Cs2PdH4 (space group P4_2/mnm), +3.6% uniaxial strain along [001], other dimensions held
functional: HSE06+BSE
spectral position of the lowest-energy bright exciton: 2.966 eV

MnInAl (space group P4_2/mmc)
functional: DFT-PBEsol
remark: not the ground state
lowest zone-center optical phonon frequency (negative if imaginary): 71.33 cm^-1

RbK3In4Pb2Sn2 (space group I4mm)
functional: r2SCAN+rVV10
E_mix (ref. Rb2In2PbSn and K2In2PbSn, both P4mm): 1.638 meV/atom

TeO3(11-20)/RbSmS2(10-14) interface
functional: r2SCAN+rVV10
work of separation (WoS): 1.55 J m⁻²
smallest cross-interface atomic separation: 1.70 Å
dipole potential step across the interface: 2.24 eV

AlB2-type TaB2 (space group P6/mmm)
functional: DFT-r2SCAN
ρ: 12.30 g cm⁻³
energy relative to the most stable decomposition products: 65 meV/atom
cohesive energy E_c: 7.46 eV/atom
total DOS at the Fermi energy: 0.31 per eV per atom
experiment: density = 12.4 g/cm³ (ceramic, bulk density), cohesive energy = 502.9 kcal/mol, or 7.269 eV per atom (derived from the formation enthalpy)

Ag6CuF8 (space group C2/m)
functional: r2SCAN+U
average Ag Bader charge: 0.76 e
average Cu Bader charge: 1.39 e
average F Bader charge: -0.74 e

Ca5YS6 (space group C2/m)
functional: DFT-r2SCAN
ε_1 at 633 nm: 2.8
imaginary part of the dielectric function at 633 nm: 0.27

Al(100)/Bi2GeO5(110) interface
functional: r2SCAN+rVV10
smallest cross-interface atomic separation: 1.75 Å
dipole potential step across the interface: 1.73 eV

ScSi(010)/ZnAs2(100) interface
functional: r2SCAN+rVV10
smallest cross-interface atomic separation: 2.26 Å
dipole potential step across the interface: -1.70 eV

Ag3Ga2AlSe6(103) surface (space group I-4), terminated by 3 Se over 3 Ga, from the bulk band edges
functional: DFT-HSE06
surface ionisation energy: 6.2 eV

BaBi2Se4 (space group Cmcm)
functional: r2SCAN with spin–orbit coupling
remark: The undoped crystal's own electrons and holes change the coefficient by 10 μV/K or more up to 10¹⁹ per cm³ at 600 K and up to 10²⁰ at 900 K, and the second set's often at heavier doping and lower temperature too. Those values, of which some even have their sign reversed, hang on the gap, and on giving electrons and holes the same relaxation time. r2SCAN usually makes a gap too narrow. HSE06 gives these bands a gap of 0.38 eV
undoped electrical conductivity over relaxation time at 300 K: 0.0085 ×10¹⁸ per Ω m s
undoped electrical conductivity over relaxation time at 600 K: 0.36 ×10¹⁸ per Ω m s
undoped electrical conductivity over relaxation time at 900 K: 1.5 ×10¹⁸ per Ω m s

NaCaBeSi2O6F (space group P2_12_12_1)
functional: DFT-r2SCAN
ΔH_f: -3.1 eV/atom

Sc2RuSi2 (space group P4/mbm)
functional: DFT-r2SCAN
scandium electric field gradient (V_zz): 0.76 ×10²¹ V/m²
η of the EFG at Sc: 0.55
abs(C_Q) for Sc: 4.07 MHz
highest ν_NQR(Sc): 0.844 MHz
ruthenium electric field gradient (V_zz): 8.11 ×10²¹ V/m²
η of the EFG at Ru: 0.00

Ca2RhCu (space group P2_1/m)
functional: DFT-r2SCAN
bulk modulus B_0: 47 GPa

orthorhombic CoP
functional: DFT-r2SCAN
site magnetic moment (max.): 0.31 μ_B
saturation magnetisation μ_0M_s: 0.15 T
magnitude of the spin polarisation of the Fermi-level density of states: 53 %
ferromagnetic stabilization energy relative to the lowest competing magnetic order: 7 meV per magnetic atom

Mg2MnNb2O8 (space group C2/c)
functional: DFT-HSE06
theoretical electronic band gap: 3.8 eV

Cu9Si12CO32F6 (space group P-1)
functional: r2SCAN+U+rVV10
ρ: 3.41 g cm⁻³
energy relative to the most stable decomposition products: 22 meV/atom

Ca3Ga4Si2 (space group C2/m)
functional: DFT-r2SCAN
modulus of rigidity: 46.6 GPa
Young's modulus (Y): 111 GPa
transverse contraction ratio: 0.19
ρ: 3.83 g cm⁻³
inverse volume compressibility: 55.6 GPa
universal anisotropy factor A_U: 0.57

Sc2Fe3Ge (space group P6_3/mmc)
functional: DFT-r2SCAN
plasmonic FOM (−Re ε/Im ε) at 633 nm: 0.07
percentage of solar radiation absorbed by an opaque slab: 42 %
luminous transmittance T_lum for a 10 nm thin film: 21 %
hyperbolic bandwidth: 0.00 eV
absorptive part ε_2 of the interband dielectric function averaged from 800 to 2500 nm: 42

CaZnO2 (space group Pna2_1)
functional: DFT-r2SCAN
remark: signs depend on the cell's orientation
piezoelectric stress coefficient e15: -0.30 C/m²
piezoelectric stress coefficient e24: -0.30 C/m²
piezoelectric stress coefficient e31: -0.64 C/m²
piezoelectric stress coefficient e32: -0.79 C/m²
piezoelectric stress coefficient e33: 2.25 C/m²

Yb3Sn5 (space group Cmcm)
functional: DFT-r2SCAN
average Yb Bader charge: 1.31 e
average Sn Bader charge: -0.79 e

h-BN (space group P6_3/mmc), complex formed by boron on the nitrogen site and a substitutional magnesium impurity at the boron site
functional: DFT-r2SCAN
remark: B_N–Mg_B(-3) has rearranged away from the named sites; B_N–Mg_B(-3) may not be converged
association energy (B(N)^{2-} + Mg(B)^{-} -> (B(N)–Mg(B))^{3-}, positive means attraction): 0.08 eV

KCu(SO4)2 (space group C2/m)
functional: DFT-r2SCAN
m_h* along b: 1.0 m0

Ba2MgCu3Sn4 (space group P-4m2)
functional: DFT-r2SCAN
bulk modulus B_0: 56 GPa

monoclinic HfO2 (space group P2_1/c), complex formed by a substitutional lutetium impurity at the hafnium site and a substitutional nitrogen impurity at the oxygen site
functional: PBE0
remark: the host may rearrange around Lu_Hf–N_O(+5); Lu_Hf–N_O(+5) may not be converged; N_O(+5) may not be converged
association energy (Lu(Hf)^{0} + N(O)^{5+} -> (Lu(Hf)–N(O))^{5+}, positive means attraction): 1.23 eV

La2O2Te (space group I4/mmm), substitutional nitrogen impurity at the tellurium site, in the growth that favours it most
functional: r2SCAN with HSE06 band edges
formation energy E_f of the defect with charge 0 for a Fermi level at the top of the valence band: 2.61 eV
formation energy E_f of the defect with charge -1 for a Fermi level at the top of the valence band: 4.18 eV

ZrGeO4 (space group Cmmm), -1.5% biaxial strain in the (001) plane
functional: GAM
static dielectric constant: 33

CuC2N3 (space group Cmcm), hydrogen interstitial defect
functional: r2SCAN+rVV10 with HSE06 band edges
ZPL position for hole capture by a center of charge -1: 1.86 eV
Franck-Condon shift d_FC for capture of a hole by a center of charge -1: 0.22 eV
average phonon energy ⟨ħω⟩ for hole trapping at a defect of charge -1: 108 meV
classical nonradiative hole-trapping barrier (defect charge -1 before capture): 3.06 eV
peak photon energy emitted if hole capture by the -1 charge state is radiative: 1.64 eV
full width at half maximum of the emission band at 300 K for hole capture at charge -1: 0.37 eV

SrAg3S3 (space group R-3)
functional: DFT-HSE06
theoretical electronic band gap: 0.0 eV

SrMgIn3 (space group I-4m2)
functional: BEEF-vdW
average volume per atom: 30 Å3/atom

MnNi2Al3 (space group P4/mmm)
functional: DFT-HSE06
remark: not the ground state
D(E) averaged from about 0.2 eV below to about 0.2 eV above E_F: 0.267 states/eV per atom
spin polarization around the Fermi energy: -15.84 %
largest local spin magnetic moment μ_spin: 3.843 μ_B

Hf3P2 (space group Pnma)
functional: DFT-r2SCAN
plasma energy: 2.42 eV
root-mean-square Fermi velocity: 3.15 ×10⁵ m/s
bulk resistivity × electron mean free path: 29.4 ×10⁻¹⁶ Ω m²
minimum plasma frequency: 2.09 eV
ω_p,max: 2.79 eV
ρλ along the most favorable axis: 26.9 ×10⁻¹⁶ Ω m²